{"formula": "Zr₃MnN₅", "sg": "P2/m, monoclinic", "xc": "r2SCAN", "computed band gap [eV]": 1.3}
{"formula": "Ba₅Nb₂O₁₁", "sg": "C2/c, monoclinic", "xc": "HSE06", "computed band gap [eV]": 4.2}